First-principles data

Task: estimate the PBEsol+DMFT at 600 K with a fixed double counting, paramagnetic result for Ni2Cu3 (space group P4132) (double counting: fixed, bands: pbesol, kelvin: 600).
Answer: charge gap of the paramagnetic DMFT solution 0.0 eV, DFT+DMFT mass enhancement factor 1.55, γ per formula unit (DMFT) 11.3 mJ/(mol K²), maximum persistent local magnetic moment along one axis in the paramagnetic state (DMFT) 0.17 Bohr magnetons and highest DMFT-calculated instantaneous local moment along the quantization axis 0.98 Bohr magnetons

Q: What does DFT (r2SCAN) give for CaRhF6 (space group P312)?
A: The electron density-of-states effective mass is 14 m_0, the effective density of states in the conduction band at 300 K is 1.3e+21 per cm³, the energy distance to the next-lowest conduction band with the same spin orientation is 2.23 eV, the effective mass of a hole (m*h) is 25 m_0, the valence-band density-of-states effective mass is 20 m_0 and the VB effective density of states at 300 K is 2.3e+21 per cm³.

Task: estimate the DFT (r2SCAN) result for the 121Sb Mössbauer spectrum of Co3IrSb12 (space group R-3).
Answer: mean isomer shift δ with respect to InSb -0.49 mm/s

Task: estimate the DFT (r2SCAN) result for Y2CrCoSi2C (space group Cm).
Answer: mean atoms-in-molecules (AIM) charge on Y 1.72 e, mean atoms-in-molecules (AIM) charge on Cr 0.51 e, mean atoms-in-molecules (AIM) charge on Co -0.42 e, mean atoms-in-molecules (AIM) charge on Si -0.96 e and mean atoms-in-molecules (AIM) charge on C -1.59 e

Task: estimate the DFT (r2SCAN) result for Ta2Mn3Ge (space group P63/mmc).
Answer: ΔEf -0.22 eV/atom

Q: What does DFT (r2SCAN) give for CaPtF6 (space group R-3)?
A: The mean force-constant self-term for Ca is 137 N/m, the mean force-constant self-term for Pt is 872 N/m and the mean force-constant self-term for F is 156 N/m.

Task: estimate the DFT (r2SCAN) result for double perovskite LiLa2RuO6.
Answer: mean Ru spin magnetic moment including the spin polarization it induces 3 Bohr magnetons

Task: estimate the r2SCAN+rVV10 result for K2ZnTe2 (space group Ibam) (at 300 K).
Answer: κ-weighted median phonon group velocity for transport along the least conductive direction 1.0 km s⁻¹ and median τ of heat-carrying phonons along the direction of lowest κ 13 ps

Task: estimate the hybrid DFT (HSE06) result for CsSn2VF8 (space group P-1).
Answer: computed band gap 3.41 eV

Q: What does DFT (r2SCAN) give for SrCa3Pt (space group Cm)?
A: The Fermi-level DOS including spin-orbit effects is 0.57 per eV per atom.

Task: estimate the SCAN result for Ta7Ag (space group Im-3m).
Answer: density of states N(E) averaged over approximately EF ± 0.4 eV 0.960 states/eV per atom and enthalpy of mixing ΔH_mix with respect to pure Im-3m tantalum and Im-3m silver 106.0 meV/atom

Task: estimate the DFT (PBEsol) result for ordered Ga0.75Al0.25P0.5As0.5 (space group Fmm2) (+3.6% shear strain between [010] and [001]).
Answer: computed direct gap Eg,dir 1.134 eV